Computed values

With r²SCAN, we obtain for Rh₂ScSi₂ (001) (space group I4/mmm) (remark: on the Sc side of (001), next to Sc) a r2SCAN dissociative adsorption energy of H₂ (adjacent fragments) of -0.55 eV.